DFT results

* Bi2SeS2 (P-3m1, no. 164): r²SCANh magnetic moment 0.00 μB/formula unit
* TaLa2NaO6 (P21/c, no. 14): r2SCAN net magnetic moment per f.u. 0.00 μB
* Bi2TlNa (P4/mmm, no. 123): r²SCAN+rVV10 total spin moment 0.00 μB per formula unit
* PbNi5Sc12 (Immm, no. 71): r2SCAN (remark: the magnetic order is undecided) magnetic moment 0.84 μB per formula unit
* GaRh6Co (C2/m, no. 12): r2SCAN total magnetic moment 0.00 μB per formula unit
* V3TiO4 (P-4m2, no. 115): r2SCAN (remark: the magnetic order is undecided) magnetic moment 0.00 μB per formula unit
* Mn2Pd3Ag4Au2 (C2/m): r2SCAN (remark: another spin order may be lower) total magnetic moment per formula unit 9.06 μB
* BiZrEr (P4/nmm, no. 129): LDA (VWN) (remark: another spin order may be lower) net magnetic moment 2.31 μB per formula unit